Formula  Space group  System  Functional  Result
C15 NbCr₂  -  Pt replacing Nb (Pt(Nb)), site fraction 1/8  TPSS  near-Fermi-level density of states (DOS, window half-width ≈ 0.4 eV) 1.064 states/eV per atom
Fd-3m Si(110) on R-3m RbTbSe2(10-14)  -  -  r2SCAN+rVV10  ideal work of separation 0.704 J m-2; shortest nearest-neighbour distance across the interface 2.38 Å; interface dipole 1.73 eV
Mg3PdCu2In3  P-62m  -  r2SCAN  position of the reflectivity dip 700 nm; reflectance at the dip minimum 66 %
ZrSn3F10  Cmcm  -  r2SCAN  main component V_zz of the EFG tensor at Zr -13.5 ×10²¹ V/m²; η of the EFG at Zr 0.19; magnitude of the Zr quadrupole coupling constant 57.6 MHz; highest ν_NQR(Zr) 17.2 MHz
RbGeB₃O₇  Pna2₁, orthorhombic  -  r2SCAN  G 23 GPa; Young's modulus (Y) 56 GPa
Y₂CuSi  Amm2, orthorhombic  -  r2SCAN  main component V_zz of the EFG tensor at Cu 4.26 ×10²¹ V/m²; η of the EFG at Cu 0.11; magnitude of the Cu quadrupole coupling constant 22.7 MHz; highest ν_NQR(Cu) 11.4 MHz; main component V_zz of the EFG tensor at Si -1.26 ×10²¹ V/m²; η of the EFG at Si 0.21
NaBaCe₂(CO₃)₄F  P6₃/mmc, hexagonal  -  r2SCAN+U and HSE06  ε_s 15.8
Hf₃Ru₄Ga  R-3m, rhombohedral  -  r2SCAN  average volume per atom 16.0 A^3/atom